Task: estimate the r2SCAN result for TbAl3 [R-3m, no. 166] (remark: 4f moments left out).
Answer: magnetic moment per formula unit 0.00 μB

Task: estimate the r2SCAN+rVV10 result for Ba2IrIn [Cm, no. 8].
Answer: magnetic moment per formula unit 0.33 μB

Q: What does r2SCAN+U give for Pb2Ni3O8 [C2/m, no. 12]?
A: The magnetic moment per formula unit is 0.00 μB.

Task: estimate the r2SCAN+rVV10 result for V2RuBeP2 [P-4m2, no. 115].
Answer: magnetic moment per formula unit 0.00 μB

Q: What does r2SCAN give for W2FeB2 [P4/mbm, no. 127]?
A: The magnetic moment per formula unit is 0.00 μB.

Q: What does r2SCAN+rVV10 give for CsSH [I4/m, no. 87]?
A: The magnetic moment per formula unit is 0.00 μB.

Task: estimate the r2SCAN result for Mn2Fe2Rh5Hg3 [Cmme, no. 67] (remark: the magnetic order is undecided).
Answer: magnetic moment per formula unit 18.39 μB

Q: What does r2SCAN give for hollandite-type KMo4O8 [I4/m, no. 87]?
A: The magnetic moment per formula unit is 0.00 μB.